First-principles data

r2SCAN+rVV10 gives OsPdAs (#216) a volume of the conventional unit cell of 189.3 Å³ and a number of formula units Z of 4.

r2SCAN+rVV10 predicts that Sc3AlO (#194) has a volume of the conventional unit cell of 169.6 Å³ and a number of formula units Z of 2.

r2SCAN meta-GGA gives CaSn2Sb2 (#166) a volume of the conventional unit cell (hexagonal axes, 15 atoms) of 465.6 Å³.

r2SCAN meta-GGA gives LaAl3H12 (#166) a volume of the conventional unit cell (hexagonal axes) of 593.8 Å³ and a number of formula units Z of 3.

r2SCAN+rVV10 predicts that BaLaAlO4 (#19) has a volume of the conventional unit cell (28 atoms) of 413.6 Å³.

DFT (PBE) predicts that LaCoCu12 (#226) has a volume of the conventional unit cell (Z = 8) of 1556 Å³.

HSE06 hybrid DFT gives CsKMg2SbAs (#44) a volume of the conventional unit cell (24 atoms) of 784.5 Å³.

r2SCAN meta-GGA predicts that KV2O4(IO3)3 (#46) has a volume of the conventional unit cell (76 atoms) of 1148 Å³.

r2SCAN meta-GGA gives BaTe2O6 (Cmcm) a volume of the conventional unit cell of 530.5 Å³ and a number of formula units Z of 4.

DFT (PBEsol) predicts that NbV2Si6 (C222) has a volume of the conventional unit cell (Z = 2) of 238.0 Å³ and a volume per atom of 13.22 Å³.

DFT (PBEsol) predicts that Zr2TaSbN4 (#187) has a volume of the conventional unit cell of 99.82 Å³, a number of formula units Z of 1 and a volume per atom of 12.48 Å³.

r2SCAN meta-GGA gives SrNiC2 (Amm2) a volume of the conventional unit cell (8 atoms) of 112.2 Å³.

SevenNet-0 (machine-learned potential) gives GeHfO4 (#11) a volume of the conventional unit cell of 218.0 Å³, a number of atoms in the cell of 12 and a volume per atom of 18.17 Å³.

PET-OMAD-S (machine-learned potential) gives SnGe5Si2 (#82) a volume of the conventional unit cell of 371.7 Å³, a number of formula units Z of 2 and a volume per atom of 23.23 Å³.

DFT (PBE) predicts that InGa2Al2SbAs4 (#8) has a volume of the conventional unit cell (20 atoms) of 520.2 Å³.

TM predicts that Rb2MnF5 (P4/mmm) (remark: not the ground state) has a volume of the conventional unit cell of 146.3 Å³ and a number of atoms in the cell of 8.

DFT (PBE) predicts that Cs2CaO2 (#72) has a volume of the conventional unit cell of 511.8 Å³ and a number of formula units Z of 4.

r2SCAN meta-GGA gives YInF6 (#148) a volume of the conventional unit cell (hexagonal axes) of 416.4 Å³ and a number of atoms in the cell of 24.

DFT (PBEsol) predicts that Sc2AlB5N8 (#8) has a volume of the conventional unit cell of 280.5 Å³ and a number of formula units Z of 2.

r2SCAN+D3(BJ) gives dimorphite (As4S3) (Pnma) a volume of the conventional unit cell (28 atoms) of 738.3 Å³ and a volume per atom of 26.37 Å³.

r2SCAN meta-GGA predicts that La2Ge2VN5 (#38) has a volume of the conventional unit cell (Z = 2) of 303.4 Å³.

r2SCAN meta-GGA gives forsterite (Mg2SiO4) (Pnma) a volume of the conventional unit cell (28 atoms) of 287.6 Å³.

PET-OMAD-S (machine-learned potential) predicts that Cu2In3Ga3P4S4 (#23) has a volume of the conventional unit cell of 672.4 Å³, a number of formula units Z of 2 and a volume per atom of 21.01 Å³.

MACE-MPA-0 (machine-learned potential) predicts that Co4Ag (Immm) has a volume of the conventional unit cell (Z = 2) of 125.5 Å³.

MACE-MPA-0 (machine-learned potential) gives NaScMnCl6 (#149) (remark: doubtful: it relaxed to a cell whose proportions differ from the given one's by over 8%) a volume of the conventional unit cell (9 atoms) of 249.6 Å³ and a volume per atom of 27.73 Å³.

r2SCAN meta-GGA predicts that Hf4Fe7Co (#164) has a volume of the conventional unit cell (12 atoms) of 173.5 Å³ and a volume per atom of 14.46 Å³.

r2SCAN+rVV10 predicts that Tl2AsHSe4 (#1) has a volume of the conventional unit cell (8 atoms) of 208.2 Å³.

MACE-MPA-0 (machine-learned potential) predicts that PdGaO2 (#166) has a volume of the conventional unit cell (hexagonal axes, 12 atoms) of 144.6 Å³.

SevenNet-l3i5 (machine-learned potential) gives NaCl-type tin telluride a volume of the conventional unit cell of 263.8 Å³, a number of formula units Z of 4 and a volume per atom of 32.97 Å³.

r2SCAN+D3(BJ) predicts that YLuAt6 (#38) has a volume of the conventional unit cell (16 atoms) of 677.7 Å³ and a volume per atom of 42.36 Å³.

DFT (PBE) predicts that cubic LaAlO3 (Pm-3m) has a volume of the conventional unit cell (Z = 1) of 55.34 Å³.

PET-OMat-S (machine-learned potential) predicts that HfTaNb4B8 (C2/m) has a volume of the conventional unit cell (Z = 2) of 299.5 Å³.